Simulation summary

r2SCAN predicts that the dilute limit of Zn doping in Ca3Rh8B6 (calcium rhodium boride) [Fmmm, no. 69] (remark: it replaces B; with a chemical potential of -1.11 eV for the replaced atom) has a solution energy relative to the elemental solute of 0.14 eV.
r2SCAN gives the dilute limit of Sc doping in Ti-Al compound Ti3Al [Pmmn, no. 59] (remark: it replaces Ti; with a chemical potential of -0.11 eV for the replaced atom) a solution energy relative to the elemental solute of 0.22 eV.